First-principles data

With HSE06, we obtain for a pair made of the N vacancy and an interstitial H atom in GaN (remark: the atom fills the vacancy) a transition level ε(2+/0) measured from the VBM of 2.28 eV and a transition level ε(2+/0) measured down from the CBM of 0.91 eV. Calculations on Mg vacancy in MgZrN2 in R-3m with HSE06 (remark: further charges may be stable) yield a transition level ε(4+/2-) measured from the VBM of 0.56 eV and a transition level ε(4+/2-) measured down from the CBM of 1.48 eV.